Simulation summary

Compound & Symmetry & Method & Energy above hull [meV/atom] & Cohesive energy [eV/atom] & States at Fermi level [per eV per atom] & Unenhanced Sommerfeld coefficient [mJ/(mol K²)] & Density [g/cm³] \\
\hline
LaMgZnIn & F-43m & r2SCAN meta-GGA & 85 & 2.77 & 0.28 & 2.60 & 5.81 \\